## TaN (P6_3/mmc)
MACE-MPA-0 (machine-learned potential) results
volume of the conventional unit cell: 43.43 Å³
number of formula units Z: 2
volume per atom: 10.86 Å³

## MgCd3S2Te2 (Cm)
HSE results
unit cell volume: 468.5 Å³
number of formula units Z: 2
volume per atom: 29.28 Å³

## Ag2Te (F-43m)
PET-MAD-S 1.6 (machine-learned potential) results
unit cell volume: 288.5 Å³
number of formula units Z: 4

## BaPbRu2O6 (P3m1)
r²SCAN results
cell volume V (Z = 1): 147.6 Å³

## Na4Fe3Ge3O12Cl (P-43n)
r2SCAN+U+rVV10 results
unit-cell volume: 771.9 Å³
number of atoms in the cell: 46

## Co3Ni4 (Cmcm)
r²SCAN results
cell volume (Z = 4): 296.8 Å³

## Ir8AgPtCu2 (Imm2)
r²SCAN results
unit cell volume (Z = 2): 340.1 Å³
volume per atom: 14.17 Å³

## VGe2 (I4/mmm)
HSE results
unit cell volume (Z = 2): 85.50 Å³
volume per atom: 14.25 Å³

## LiCu2BiS4 (I-42m)
r²SCAN results
unit cell volume: 334.4 Å³
number of atoms in the cell: 16
volume per atom: 20.90 Å³

## Pb2GdAl3O8 (Pn-3m)
r²SCAN results
volume of the conventional unit cell: 852.9 Å³
number of formula units Z: 4

## CrB-type VB (Cmcm)
r2SCAN+rVV10 results
cell volume (8 atoms): 71.44 Å³

## Ca6ZrSe8 (Fm-3m)
GGA-PBEsol results
cell volume V (Z = 4): 1579 Å³

## CaZn2(AsO4)2 (P-1)
r²SCAN results
volume of the conventional unit cell (26 atoms): 353.1 Å³

## SmCo2P2 (I4/mmm)
r²SCAN results
unit cell volume: 142.9 Å³
number of atoms in the cell: 10

## AlBNAs (P3m1)
DFT-LDA results
unit cell volume: 112.0 Å³
number of formula units Z: 2
volume per atom: 14.01 Å³

## ZrTiC2 (Pmmn)
PET-OMAD-S (machine-learned potential) results
volume of the conventional unit cell (8 atoms): 90.74 Å³

## Mg2Cu (P63/mmc)
PET-OMat-S (machine-learned potential) results
unit-cell volume (6 atoms): 105.4 Å³

## RbOH·2H2O (P4mm)
r2SCAN+D3 results
volume of the unit cell (9 atoms): 86.22 Å³

## AgMnInTe3 (Cm)
r2SCAN+rVV10 results
unit cell volume: 390.5 Å³
number of atoms in the cell: 12

## PdCu2Sn (P-6m2)
GGA-PBE results
unit cell volume: 69.57 Å³
number of formula units Z: 1

## CuAg2C3N3Se3 (Cm)
r²SCAN results
volume of the unit cell: 560.2 Å³
number of formula units Z: 2

## nevskite (BiSe)
SevenNet-l3i5+D3(BJ) (machine-learned potential) results
unit cell volume: 350.3 Å³
number of formula units Z: 6

## HfSSe (P6_3mc)
PBE+D3(BJ) results
cell volume: 136.4 Å³
number of formula units Z: 2

## YZnAlGe2 (P3m1)
r²SCAN results
unit cell volume (Z = 1): 102.2 Å³